Simulation summary

barium lead oxide (BaPb3O4) (space group P-62c)
functional: r2SCAN
cell volume V (Z = 2): 336.2 Å³

potassium sodium nickel fluoride (KNaNiF6) (space group F-43m)
functional: PBE
unit cell volume (36 atoms): 517.9 Å³
volume per atom: 14.39 Å³

intermetallic Sc2MnIr2Sn (space group P-3m1)
functional: r²SCAN+rVV10
volume of the conventional unit cell (Z = 1): 102.4 Å³

intermetallic Sr2Mg2Zn (space group Immm)
functional: r2SCAN
unit-cell volume: 320.9 Å³
number of formula units Z: 2

intermetallic HfAl5 (space group P4/mmm)
functional: r2SCAN
cell volume (12 atoms): 199.2 Å³
volume per atom: 16.60 Å³

ordered In0.4Ga0.2Al0.4P (space group I-4m2)
functional: PET-MAD-S 1.6 (machine-learned potential)
volume of the unit cell: 448.5 Å³
number of atoms in the cell: 20

intermetallic CaMgAu2 (space group P21/m)
functional: r2SCAN
unit cell volume: 174.0 Å³
number of formula units Z: 2
volume per atom: 21.75 Å³

Be2HgSSe2 (space group Cmc21)
functional: PBEsol
unit cell volume (24 atoms): 458.1 Å³

calcium magnesium selenide (Ca5MgSe6) (space group P-62m)
functional: r2SCAN
cell volume V (Z = 1): 368.9 Å³

barium iron iridium oxide (Ba3Fe2IrO9) (space group R3m)
functional: r2SCAN
unit cell volume (hexagonal axes, Z = 3): 612.4 Å³
volume per atom: 13.61 Å³

ordered Hf2IrPdSnSb0.5As0.5 (space group R3m)
functional: r2SCAN
volume of the conventional unit cell (hexagonal axes, 36 atoms): 737.3 Å³
volume per atom: 20.48 Å³

lithium indium aluminum telluride (Li2InAlTe4) (space group I-4)
functional: HSE06+D3
unit cell volume: 469.9 Å³
number of formula units Z: 2

intermetallic Mg6NiAg2 (space group P-62m)
functional: r2SCAN
unit cell volume (9 atoms): 166.9 Å³
volume per atom: 18.54 Å³

Co3Si4O12 (space group C2/m)
functional: r²SCAN+U
volume of the unit cell (Z = 2): 442.7 Å³
volume per atom: 11.65 Å³

EuPtAl2 (space group Cmcm)
functional: r2SCAN
cell volume V (16 atoms): 335.6 Å³

InAlP2 (space group Pmc21)
functional: PET-OMat-S (machine-learned potential)
volume of the conventional unit cell (8 atoms): 187.4 Å³

Sr2Pt2Cd (space group Immm)
functional: CHGNet 0.3.0 (machine-learned potential)
conventional cell volume: 253.9 Å³
number of formula units Z: 2
volume per atom: 25.39 Å³

CsKH2I4 (space group I422)
functional: PBEsol
unit cell volume: 601.8 Å³
number of formula units Z: 2

CsNi2F6 (space group Imma)
functional: r²SCAN+U
volume of the unit cell (36 atoms): 537.1 Å³
volume per atom: 14.92 Å³

potassium lithium titanium selenide (K2Li2TiSe4) (space group C222)
functional: r2SCAN
unit cell volume (Z = 2): 489.4 Å³

K5SCl3 (space group P-62m)
functional: PET-OMAD-S (machine-learned potential)
unit cell volume: 374.8 Å³
number of atoms in the cell: 9

GaCdSbTe (space group R3m)
functional: r²SCAN+rVV10
unit cell volume (hexagonal axes, 12 atoms): 376.7 Å³
volume per atom: 31.39 Å³

lanthanum palladium nitride (La2PdN2) (space group I4/mmm)
functional: r2SCAN
unit-cell volume (10 atoms): 179.0 Å³

intermetallic ScTiNi4Al2 (space group P4/mmm)
functional: r2SCAN
unit cell volume (8 atoms): 104.3 Å³

CeTh3S8 (space group I4/mmm)
functional: r2SCAN
unit-cell volume (Z = 2): 589.0 Å³

intermetallic Ti3Cu (space group Fm-3m)
functional: MACE-MPA-0 (machine-learned potential)
unit cell volume: 251.5 Å³
number of formula units Z: 4
volume per atom: 15.72 Å³

erbium chloride (space group C2/m)
functional: r²SCAN+rVV10
cell volume V: 464.2 Å³
number of atoms in the cell: 16
volume per atom: 29.01 Å³

intermetallic MoPt2 (space group I4/mmm)
functional: PBEsol
cell volume: 91.32 Å³
number of atoms in the cell: 6
volume per atom: 15.22 Å³

ordered Cd0.5Zn0.5Sn0.5Ge0.5O3 (space group R3)
functional: SevenNet-0 (machine-learned potential)
unit cell volume (hexagonal axes): 382.1 Å³
number of atoms in the cell: 30

ordered Ca5Mg0.5Cd0.5 (space group I4/mmm)
functional: HSE06
volume of the conventional unit cell (24 atoms): 942.3 Å³

Cs2SeS4 (space group C2/m)
functional: r²SCAN+rVV10
conventional cell volume (Z = 2): 423.1 Å³

Pt (space group Fm-3m)
functional: SevenNet-0 (machine-learned potential)
cell volume: 63.00 Å³
number of atoms in the cell: 4